Simulation summary

Tl2Ni2(SO4)3 (space group P213), temperature: 300 by Boltzmann equation in r2SCAN+U → r2SCAN+U average phonon linewidth-to-frequency ratio at 300 K 6.6 %, relative coherence contribution to the lattice thermal conductivity at 300 K (r2SCAN+U) 59 %